First-principles data

formula & symmetry & system & functional & remark & result \\
\hline
rhombohedral Ba$_{8}$AsP$_{3}$Cl$_{4}$ & R$\bar{3}$m & - & r2SCAN+rVV10 & - & energy above hull 1 meV/atom; cohesive energy 4.30 eV/atom; density 4.17 g/cm³ \\
tetragonal Pb$_{3}$Sr$_{5}$ & I4/mcm & - & DFT-r2SCAN & - & colour CIELAB (L*) 79; colour CIELAB (a*) -2; colour CIELAB (b*) 1; colour CIELAB (C*) 3 \\
trigonal Ti$_{3}$ZrC$_{2}$S$_{2}$ & P3m1 & - & DFT-PBEsol & without LO-TO splitting & highest zone-center phonon frequency 617 cm⁻¹ \\
In2Ga2AsP2Sb & P2 & +1% biaxial strain in the (100) plane & MACE-MPA-0 (machine-learned potential) & - & energy relative to the unstrained cell 1.165 meV/atom; mean in-plane stress, positive in tension 0.703 GPa \\
hexagonal Bi$_{2}$PtMg$_{6}$ & P$\bar{6}$2m & - & DFT-r2SCAN & - & bulk modulus 50 GPa \\
K2SbCl3F2 & P212121 & - & DFT-r2SCAN & - & hole mass (along c) 1.8 m_e; hole mass (along b) 4.0 m_e; hole mass (along a) 12 m_e \\
In3TeSe3 & R-3 & - & r2SCAN+rVV10 & - & mean phonon frequency (In) 105 cm-1; mean phonon frequency (Te) 89 cm-1; mean phonon frequency (Se) 136 cm-1 \\
orthorhombic Sn$_{2}$Y$_{5}$Sb$_{2}$ & Cmce & - & r2SCAN+rVV10 & - & resistivity times mean free path along worst axis 92.9 ×10⁻¹⁶ Ω m²; spin polarisation of current 22 % \\
ScTi2In & Cmcm & - & DFT-r2SCAN & - & density 5.24 g/cm³ \\
orthorhombic SnHfO$_{4}$ & Cmmm & -2.25% biaxial strain in the (100) plane, other dimensions held & DFT-PBEsol & - & energy relative to the unstrained cell 24.22 meV/atom; mean in-plane stress, positive in tension -14.48 GPa \\
tetragonal Pt$_{5}$Cr & P4/mmm & - & PET-OMat-S (machine-learned potential) & - & shear modulus (Hill average) 75.79 GPa; Young's modulus (Hill average) 203.9 GPa; elastic constant C11 375.1 GPa; elastic constant C12 110.6 GPa; elastic constant C13 177.7 GPa; elastic constant C33 291.6 GPa \\
amorphous Sn43Ga37Al13Zn7 oxide & - & - & r2SCAN+rVV10 & a learned potential made the glass & electronic dielectric constant 3.84; static dielectric constant 12.5 \\
hexagonal ReTe$_{2}$ (rhenium ditelluride) & P6$_{3}$/mmc & - & DFT (LDA) & - & lowest optical phonon at the zone centre (negative if imaginary) 26.07 cm⁻¹ \\
tetragonal AuCuRb$_{2}$Br$_{6}$ & I4/mmm & - & r2SCAN+rVV10 & - & mean Bader basin volume (Rb) 29.8 Å³; mean Bader basin volume (Cu) 12.5 Å³; mean Bader basin volume (Au) 20.2 Å³; mean Bader basin volume (Br) 34.9 Å³ \\
rhombohedral SnAuS$_{2}$ & R$\bar{3}$m & - & r2SCAN+rVV10 & - & daylight through a 10 nm film 53 %; width of hyperbolic range 0.24 eV; mean interband ε2 from 800 to 2500 nm 0.00 \\
Sr2CoO4 & I4/mmm & - & r2SCAN+DMFT at 600 K & - & magnetic ions' share of the states at the poorer edge of the gap by DMFT, taken as 0 if there is no gap or a wide band sets it 70 % \\